r²SCAN predicts that Hf3TiO8 (space group P-1) (at 300 K) has a lattice thermal conductivity (a) of 4.5 W/(m K), a lattice thermal conductivity (b) of 4.5 W/(m K) and a lattice thermal conductivity (c) of 4.8 W/(m K).